DFT results

Q: What does r2SCAN+U give for NiMnTi2O6 (R3) (at 600 K)?
A: The median phonon mean free path for heat conduction is 23 nm, the median speed of heat-carrying phonons is 3.9 km s⁻¹ and the median relaxation time τ of the heat carriers is 4.6 ps.

Task: estimate the PBEsol result for the (010) face of ordered GaP0.5Sb0.5 (Cm) (10.2 Å thick film).
Answer: surface ionization potential (IP) 4.88 eV

Q: What does r2SCAN+rVV10 give for YbBr2 (Pbca)?
A: The electron band mass is 0.29 mₑ.

Task: estimate the r2SCAN result for Sr2YAlS5 (Cmc2_1).
Answer: position of the strongest infrared absorption band 210 1/cm, integrated IR intensity (strongest peak) 469 km/mol, sum of IR intensities 3810 km/mol and highest LO frequency of the IR-active modes 519 1/cm